r²SCAN+rVV10 gives Sr2AgAuAs2 (P-6m2) (remark: metallic, and in good metals electrons carry most of the heat) a bulk modulus divided by modulus of rigidity of 1.66, a longitudinal wave velocity of 3.96 km s⁻¹, a shear wave velocity of 2.29 km s⁻¹, an average acoustic velocity of 2.54 km s⁻¹, a Debye temperature TD of 261 K and a minimum lattice thermal conductivity κ_min of 0.56 W/(m·K).

r²SCAN predicts that tetragonal Fe1 Ga4 Rh5 (P4/mmm, No. 123) (remark: metallic, and in good metals electrons carry most of the heat) has a bulk modulus divided by modulus of rigidity of 2.59, a longitudinal wave velocity of 5.55 km s⁻¹, a shear wave velocity of 2.80 km s⁻¹, an average acoustic velocity of 3.14 km s⁻¹, a Debye temperature TD of 393 K and a minimum lattice thermal conductivity κ_min of 1.1 W/(m·K).

r²SCAN predicts that trigonal Ca1 Ge2 (P-3m1, No. 164) (remark: metallic, and in good metals electrons carry most of the heat) has a bulk modulus divided by modulus of rigidity of 1.35, a longitudinal wave velocity of 5.12 km s⁻¹, a shear wave velocity of 3.13 km s⁻¹, an average acoustic velocity of 3.45 km s⁻¹, a Debye temperature TD of 358 K and a minimum lattice thermal conductivity κ_min of 0.77 W/(m·K).

r²SCAN predicts that monoclinic Co1 S1 Sn1 (P21/c, No. 14) has a bulk modulus divided by modulus of rigidity of 1.42, a longitudinal wave velocity of 5.73 km s⁻¹, a shear wave velocity of 3.46 km s⁻¹, an average acoustic velocity of 3.82 km s⁻¹, a Debye temperature TD of 447 K and a minimum lattice thermal conductivity κ_min of 1.1 W/(m·K).

r²SCAN predicts that orthorhombic N6 Y1 Zr4 (Cmcm, No. 63) (remark: metallic, and in good metals electrons carry most of the heat) has a bulk modulus divided by modulus of rigidity of 1.70, a longitudinal wave velocity of 7.80 km s⁻¹, a shear wave velocity of 4.48 km s⁻¹, an average acoustic velocity of 4.97 km s⁻¹, a Debye temperature TD of 634 K and a minimum lattice thermal conductivity κ_min of 1.7 W/(m·K).

r²SCAN gives HfZrTiNi2Pd2As4 (Pm) (remark: metallic, and in good metals electrons carry most of the heat) a bulk modulus divided by modulus of rigidity of 2.17, a longitudinal wave velocity of 5.14 km s⁻¹, a shear wave velocity of 2.74 km s⁻¹, an average acoustic velocity of 3.06 km s⁻¹, a Debye temperature TD of 358 K and a minimum lattice thermal conductivity κ_min of 0.91 W/(m·K).

r²SCAN+rVV10 predicts that orthorhombic Bi1 Ca2 Mg1 Sb1 (Cmc21, No. 36) has a bulk modulus divided by modulus of rigidity of 1.49, a longitudinal wave velocity of 3.79 km s⁻¹, a shear wave velocity of 2.26 km s⁻¹, an average acoustic velocity of 2.50 km s⁻¹, a Debye temperature TD of 239 K and a minimum lattice thermal conductivity κ_min of 0.48 W/(m·K).

r²SCAN gives tetragonal Al1 C1 Sc1 Zr2 (P4/mmm, No. 123) (remark: metallic, and in good metals electrons carry most of the heat) a bulk modulus divided by modulus of rigidity of 1.36, a longitudinal wave velocity of 7.32 km s⁻¹, a shear wave velocity of 4.46 km s⁻¹, an average acoustic velocity of 4.93 km s⁻¹, a Debye temperature TD of 557 K and a minimum lattice thermal conductivity κ_min of 1.3 W/(m·K).